compound & space group & system & method & cleavage energy [J/m2] \\
\hline
AgP2F12 & P-1 & sheet, 1 layer & r²SCAN+D3(BJ) & 0.2 \\
monoclinic IrPS$_{3}$Se & C2/m & sheet, 2 layers & MACE-MPA-0+D3(BJ) (machine-learned potential) & 0.4 \\
hexagonal Ni$_{3}$GeTe$_{2}$ & P6$_{3}$/mmc & sheet, 1 layer & r²SCAN+D3(BJ) & 0.6 \\
monoclinic HfSSe & Cm & sheet, 1 layer & vdW-DF3-opt2 & 0.3 \\